Mn2FeNi in Pmm2, at 2 GPa by SG4 → volume 10.1 Å³/atom
Ru$_{2}$PtCuCo$_{2}$Si$_{6}$ in Pm by PBEsol → density of states within about 0.4 eV of the Fermi level 0.465 states/eV per atom
MnFeAl$_{2}$ intermetallic in Cmcm by r2SCAN → density of states within about 0.2 eV of the Fermi level 0.572 states/eV per atom, spin polarisation near the Fermi level -73.38 %, largest spin moment on one atom 2.973 μB
BaCa$_{2}$O$_{3}$ (barium calcium oxide) in P-3m1, electrons by r2SCAN + SOC → highest power factor over relaxation time (300 K) 12 ×10¹⁰ W/(m K² s), highest power factor over relaxation time (600 K) 34 ×10¹⁰ W/(m K² s), highest power factor over relaxation time (900 K) 57 ×10¹⁰ W/(m K² s)
NaSrIrH6 in F-43m by r2SCAN → density 4.960 g/cm³, mean distance to the nearest neighbour 1.886 Å, lattice constant a 7.451 Å, mean distance from the Na site to its 12 nearest neighbours 2.641 Å
InGaZnO$_{4}$ (indium gallium zinc oxide) in P2/m, complex formed by Zn on the Ga site and a Ga vacancy ($\mathrm{Zn_{Ga}}$–$\mathrm{V_{Ga}}$), atomically ordered alloy by HSE06 (remark: the host may rearrange around Zn_Ga–v_Ga(+2); Zn_Ga–v_Ga(+2) has rearranged away from the named sites) → net spin moment (charge +2) 4 μB
Mg2PtPd in Cmmm by HSE06 → lowest optical phonon at the zone centre (negative if imaginary) 63.48 cm⁻¹
ScTaFeRu intermetallic in F-43m by r2SCAN → interband ε2 (3 eV) 25, interband ε2 (5 eV) 13
Ca$_{3}$Cu$_{2}$NiP$_{4}$O$_{16}$ in P2$_{1}$ by r2SCAN+U → field gradient Vzz (Ni) 5.95 ×10²¹ V/m², field gradient's asymmetry (Ni) 0.80, quadrupole coupling size (Ni) 23.3 MHz, highest NQR line (Ni) 12.8 MHz
ScSnS$_{2}$ (scandium tin sulfide) in R-3m by r2SCAN+rVV10 → shear modulus 22 GPa, Young's modulus 60 GPa
CdCu$_{2}$SiSeTe$_{3}$ in Cm, -3% [100] uniaxial strain by GW (G₀W₀@HSE06) → computed smallest direct gap 1.298 eV
minyulite (KAl$_{2}$(PO$_{4}$)$_{2}$(OH)·4H$_{2}$O) by r2SCAN+rVV10 and r2SCAN → electron Frohlich coupling 2.54, electron polaron binding 205 meV, electron polaron mass 0.90 m_e, mean longitudinal polar phonon 78 meV
ZnHfO$_{3}$ (zinc hafnium oxide) in R-3 by MACE-MPA-0 (machine-learned potential) → bulk modulus 153 GPa
Re$_{3}$N (rhenium nitride) in P-6m2 by r2SCAN (remark: without LO-TO splitting) → highest zone-center phonon frequency 527 cm-1
CuZrGeAs in P4/nmm, electrons by r2SCAN + SOC (remark: The undoped crystal's own electrons and holes change the coefficient by 10 μV/K or more up to 10²¹ per cm³ at 300 K, up to 10²¹ at 600 K and up to 10²¹ at 900 K, and the second set's often at heavier doping and lower temperature too. Those values hang on the overlap, and on giving electrons and holes the same relaxation time. r2SCAN can close a real gap) → highest power factor over relaxation time (600 K) 5.0 ×10¹⁰ W/(m K² s), highest power factor over relaxation time (900 K) 10 ×10¹⁰ W/(m K² s)
AlZn$_{2}$PdIr$_{2}$Zr$_{3}$ in Amm2 by r2SCAN → colour CIELAB (L*) 79, colour CIELAB (a*) -3, colour CIELAB (b*) 1, colour CIELAB (C*) 3